Computed values

crystal & symmetry & case & theory & calculated lowest direct band-gap energy E$_{dir}$ [eV] \\
\hline
orthorhombic Bi$_{2}$SiO$_{5}$ & Cmc2$_{1}$ & -1.5% biaxial (100) strain at constant perpendicular cell length & HISS & 4.773 \\
TiSi$_{4}$C$_{5}$ & I$\bar{4}$ & - & revTPSS & 1.807 \\